Calculated properties

r2SCAN+rVV10 run on Mo3Te3Se (R-3) finished: theoretical density = 7.17 g/cm³, cohesive energy = 4.39 eV/atom, total DOS at the Fermi energy = 0.512 per eV per atom
r2SCAN+U+rVV10 run on TiVO4(OH) (P21/c) finished: theoretical density = 3.25 g/cm³, ΔE vs. competing phases = 4 meV per atom
r2SCAN+U run on FePt₂SbO₈ (Immm) finished: theoretical density = 8.75 g/cm³, ΔE vs. competing phases = 9 meV per atom
r2SCAN+rVV10 run on non-crystalline 74In₂O₃-26Ga₂O₃ (mol%) (remark: a learned potential made the glass) finished: density (d) = 6.468 g/cm³, Young's modulus = 109.485 GPa, mean coordination of the cations = 5.354, mean nearest-neighbour bond distance = 2.103 Å, formation energy = -1.829 eV/atom
r2SCAN+rVV10 run on GaHfN₂ (P3m1) finished: theoretical density = 9.61 g/cm³, ΔE vs. competing phases = 430 meV per atom, cohesive energy = 5.77 eV/atom, total DOS at the Fermi energy = 0.41 per eV per atom
r2SCAN meta-GGA run on PdBe₄B (R3m) finished: theoretical density = 5.01 g/cm³, ΔE vs. competing phases = 136 meV per atom, cohesive energy = 4.41 eV/atom, total DOS at the Fermi energy = 0.16 per eV per atom
r2SCAN meta-GGA run on BaHf₄N₆ (Cmcm) finished: theoretical density = 10.42 g/cm³, ΔE vs. competing phases = 16 meV per atom, cohesive energy = 6.86 eV/atom
r2SCAN meta-GGA run on BaLaLuTiO6 (Pc) finished: theoretical density = 7.20 g/cm³, ΔE vs. competing phases = 18 meV per atom, cohesive energy = 6.78 eV/atom
r2SCAN meta-GGA run on Sr₂Pt(OH)₂S₂ (C2/m) finished: theoretical density = 5.16 g/cm³, ΔE vs. competing phases = 39 meV per atom, cohesive energy = 4.56 eV/atom
r2SCAN meta-GGA run on Sc₂Hf₃N₄ (P3̄m1) finished: theoretical density = 9.85 g/cm³, ΔE vs. competing phases = 11 meV per atom, cohesive energy = 7.06 eV/atom, total DOS at the Fermi energy = 0.34 per eV per atom
r2SCAN meta-GGA run on Th₂Se₃ (thorium sesquiselenide) (P4̄m2) finished: theoretical density = 8.48 g/cm³, ΔE vs. competing phases = 55 meV per atom, cohesive energy = 5.80 eV/atom, total DOS at the Fermi energy = 0.50 per eV per atom
DFT (PBEsol) run on GdCuSi (P4/nmm) finished: theoretical density = 7.592 g/cm³, average nearest-neighbor distance = 2.624 Å, unit-cell edge length a = 4.064 Å, cell parameter along the c axis = 6.592 Å, average distance from the Gd site to its 9 nearest neighbors = 2.960 Å
r2SCAN meta-GGA run on Mg₄InTe₃₀O₆₅ (R3̄) finished: theoretical density = 5.80 g/cm³, ΔE vs. competing phases = 20 meV per atom, cohesive energy = 3.86 eV/atom, total DOS at the Fermi energy = 0.13 per eV per atom
r2SCAN meta-GGA run on MgHf₂N₃ (Pnma) finished: theoretical density = 10.46 g/cm³, ΔE vs. competing phases = 5 meV per atom, cohesive energy = 6.57 eV/atom, total DOS at the Fermi energy = 0.15 per eV per atom
r2SCAN+rVV10 run on Rb₂Hg₃Br₈ (C2/m) finished: theoretical density = 4.98 g/cm³, ΔE vs. competing phases = 41 meV per atom, cohesive energy = 2.19 eV/atom
r2SCAN+rVV10 run on amorphous Sb30As18Ge7Se45 (remark: a learned potential made the glass) finished: density (d) = 5.075 g/cm³, Young's modulus = 21.606 GPa, mean number of nearest neighbours = 2.680, mean nearest-neighbour bond distance = 2.587 Å, formation energy = -0.096 eV/atom
r2SCAN+D4 run on Cd(NH₂)I (Pnma) finished: theoretical density = 4.20 g/cm³, ΔE vs. competing phases = 21 meV per atom
r2SCAN meta-GGA run on Li₄SrCa₂Si₂N₆ (C2/m) finished: theoretical density = 3.26 g/cm³, ΔE vs. competing phases = -6 meV per atom, cohesive energy = 4.49 eV/atom
r2SCAN meta-GGA run on V₂Re₂C (P3̄m1) finished: theoretical density = 13.20 g/cm³, ΔE vs. competing phases = 111 meV per atom, cohesive energy = 6.66 eV/atom, total DOS at the Fermi energy = 0.68 per eV per atom
r2SCAN meta-GGA run on Pb₂ZrO₆ (Pbcn) finished: theoretical density = 8.34 g/cm³, cohesive energy = 4.98 eV/atom
r2SCAN meta-GGA run on Al₃O₄(OH) (Cc) finished: theoretical density = 3.82 g/cm³, ΔE vs. competing phases = 36 meV per atom, cohesive energy = 5.95 eV/atom
r2SCAN meta-GGA run on a-Co₆₁B₃₄Fe₅ (remark: a learned potential made the glass) finished: mass per unit volume = 7.89 g/cm³
r2SCAN meta-GGA run on Sc₂SbO₂ (I4/mmm) finished: theoretical density = 4.89 g/cm³, ΔE vs. competing phases = 61 meV per atom, cohesive energy = 6.07 eV/atom, total DOS at the Fermi energy = 0.11 per eV per atom
DFT (PBEsol) run on ZrSi5N8 (I-4) finished: theoretical density = 3.872 g/cm³, average nearest-neighbor distance = 1.759 Å, unit-cell edge length a = 6.687 Å, cell parameter along the c axis = 6.592 Å, average distance from the Zr site to its 4 nearest neighbors = 1.998 Å